Computed values

r2SCAN+U predicts that Li$_2$MgMnF$_6$ (space group R3, no. 146) has an average Bader charge of Li of 0.92 e, an average Bader charge of Mg of 1.79 e, an average Bader charge of Mn of 1.65 e and an average Bader charge of F of -0.88 e.

r2SCAN+rVV10 gives Cs$_2$YGaBr$_6$ (space group P2$_1$/c, no. 14) an average Bader charge of Cs of 0.87 e, an average Bader charge of Y of 2.08 e, an average Bader charge of Ga of 0.70 e and an average Bader charge of Br of -0.75 e.

r2SCAN gives SrMgZn$_2$Ge$_2$ (space group P$\bar{3}$m1, no. 164) an average Bader charge of Sr of 1.37 e, an average Bader charge of Mg of 1.61 e, an average Bader charge of Zn of -0.19 e and an average Bader charge of Ge of -1.30 e.

r2SCAN+rVV10 predicts that Rb2PdS2 (space group Immm) has an average Bader charge of Rb of 0.78 e, an average Bader charge of Pd of 0.22 e and an average Bader charge of S of -0.89 e.

r2SCAN predicts that MgP2O6 (space group C2/c) has an average Bader charge of Mg of 1.79 e, an average Bader charge of P of 3.90 e and an average Bader charge of O of -1.60 e.

r2SCAN+U gives Rb$_2$NpCl$_6$ (space group Fm$\bar{3}$m, no. 225) an average Bader charge of Rb of 0.90 e, an average Bader charge of Np of 2.32 e and an average Bader charge of Cl of -0.69 e.

r2SCAN+rVV10 predicts that In$_3$AsTe$_3$ (space group Cm, no. 8) has an average Bader charge of In of 0.80 e, an average Bader charge of As of -0.81 e and an average Bader charge of Te of -0.53 e.

r2SCAN+rVV10 predicts that BaAg$_2$SnSe$_4$ (space group Ama2, no. 40) has an average Bader charge of Ag of 0.28 e, an average Bader charge of Ba of 1.50 e, an average Bader charge of Sn of 1.27 e and an average Bader charge of Se of -0.83 e.

r2SCAN+rVV10 predicts that LiRuCl$_2$F$_4$ (space group P$\bar{4}$2$_1$m, no. 113) has an average Bader charge of Li of 0.93 e, an average Bader charge of Ru of 2.13 e, an average Bader charge of Cl of -0.25 e and an average Bader charge of F of -0.64 e.

r2SCAN predicts that KBaYSi$_2$O$_7$ (space group P2$_1$/c, no. 14) has an average Bader charge of K of 0.86 e, an average Bader charge of Ba of 1.63 e, an average Bader charge of Y of 2.30 e, an average Bader charge of Si of 3.30 e and an average Bader charge of O of -1.63 e.

r2SCAN predicts that HfZrPt$_2$Cu$_2$In$_2$ (space group P$\bar{4}$m2, no. 115) has an average Bader charge of Hf of 1.71 e, an average Bader charge of Zr of 1.66 e, an average Bader charge of Pt of -1.69 e, an average Bader charge of Cu of -0.36 e and an average Bader charge of In of 0.36 e.

r2SCAN predicts that YCuOTe (space group P4/nmm, no. 129) has an average Bader charge of Y of 2.14 e, an average Bader charge of Cu of 0.24 e, an average Bader charge of O of -1.44 e and an average Bader charge of Te of -0.94 e.

r2SCAN+rVV10 gives CdGa$_4$Bi$_4$S (space group R3m, no. 160) an average Bader charge of Cd of 0.74 e, an average Bader charge of Ga of 0.34 e, an average Bader charge of Bi of -0.29 e and an average Bader charge of S of -0.94 e.

r2SCAN predicts that Ba$_3$Cu$_3$Zn$_8$ (space group Immm, no. 71) has an average Bader charge of Ba of 1.19 e, an average Bader charge of Cu of -0.45 e and an average Bader charge of Zn of -0.28 e.

r2SCAN predicts that NaBaGaS$_3$ (space group Pnma, no. 62) has an average Bader charge of Na of 0.87 e, an average Bader charge of Ba of 1.51 e, an average Bader charge of Ga of 1.29 e and an average Bader charge of S of -1.22 e.

r2SCAN predicts that CsCuF$_4$ (space group I4/mcm, no. 140) has an average Bader charge of Cs of 0.96 e, an average Bader charge of Cu of 1.57 e and an average Bader charge of F of -0.63 e.

r2SCAN predicts that Fe$_2$RhPd$_5$ (space group Pbam, no. 55) has an average Bader charge of Fe of 0.82 e, an average Bader charge of Rh of -0.23 e and an average Bader charge of Pd of -0.28 e.

r2SCAN predicts that Pd$_4$Cu$_7$Au (space group P$\bar{3}$m1, no. 164) has an average Bader charge of Pd of -0.27 e, an average Bader charge of Cu of 0.21 e and an average Bader charge of Au of -0.41 e.

r2SCAN gives CuP$_4$I (space group P2$_1$, no. 4) an average Bader charge of Cu of 0.39 e, an average Bader charge of P of 0.01 e and an average Bader charge of I of -0.43 e.

r2SCAN predicts that Cs$_2$AlP$_3$O$_{10}$ (space group P2$_1$/c, no. 14) has an average Bader charge of Cs of 0.92 e, an average Bader charge of Al of 2.63 e, an average Bader charge of P of 3.87 e and an average Bader charge of O of -1.61 e.

r2SCAN gives Y$_8$RuCu$_2$ (space group C2/m, no. 12) an average Bader charge of Y of 1.10 e, an average Bader charge of Ru of -3.56 e and an average Bader charge of Cu of -2.62 e.

r2SCAN+rVV10 predicts that Sr$_5$Al$_2$Sb$_6$ (space group Pnma, no. 62) has an average Bader charge of Sr of 1.41 e, an average Bader charge of Al of 1.65 e and an average Bader charge of Sb of -1.72 e.

r2SCAN predicts that Cr$_2$Pd$_9$Ag (space group P4/mmm, no. 123) has an average Bader charge of Cr of 1.04 e, an average Bader charge of Pd of -0.25 e and an average Bader charge of Ag of 0.15 e.

r2SCAN gives Mg$_2$CrGa$_3$ (space group Cmcm, no. 63) an average Bader charge of Mg of 1.55 e, an average Bader charge of Cr of 0.07 e and an average Bader charge of Ga of -1.06 e.